DFT results

## Cs2Cu(CO3)2 [C2/m]
r²SCAN results
energy above the convex hull: 7 meV per atom
cohesion energy: 5.00 eV per atom
theoretical density: 3.89 g/cm^3

## Ra2NpO2(PO4)2 [C2/m]
r²SCAN results
distance between the nearest phosphorus and oxygen atoms: 1.51 Å
distance between the nearest neptunium and oxygen atoms: 1.77 Å
distance between the nearest radium and oxygen atoms: 2.72 Å

## K$_4$Nb$_3$O$_{12}$Pa [Im-3m]
r²SCAN results
energy above the convex hull: 38 meV per atom
cohesion energy: 6.05 eV per atom
theoretical density: 5.21 g/cm^3
E$_{form}$ (SOC): -2.894 eV per atom

## Cu$_2$S$_3$Si [Imm2], mobile electrons
HSE06 + SOC results
S at carrier concentration 1e+18 cm⁻³ and T = 300 K: -511 μV K⁻¹
S at carrier concentration 1e+19 cm⁻³ and T = 300 K: -314 μV K⁻¹
S at carrier concentration 1e+20 cm⁻³ and T = 300 K: -131 μV K⁻¹
S at carrier concentration 1e+21 cm⁻³ and T = 300 K: -40 μV K⁻¹